DFT results

formula & space group & system & method & atomic volume [Å^3/atom] \\
\hline
Si$_6$C$_5$Ge & Cm & at a pressure of 12 GPa & PET-OMAD-S (machine-learned potential) & 11.1 \\
Sr3YV2O8 & Cm & - & r²SCAN & 13.0 \\